* orthorhombic CaNiIn2 (space group Cmcm): DFT-r2SCAN formation energy from the elements -0.44 eV per atom
* hexagonal Ti3Te (space group P6_3/mmc): r2SCAN+rVV10 (remark: doubtful: it includes the strain energy of another functional's geometry) formation energy from the elements -0.32 eV per atom
* InSbS2 (space group C2/m): DFT-HSE06 formation energy from the elements -0.42 eV per atom
* monoclinic nickel diphosphide: DFT-r2SCAN formation energy from the elements -0.42 eV per atom; vs experiment: formation enthalpy -129.3 kJ/mol (298 K, relative to white phosphorus)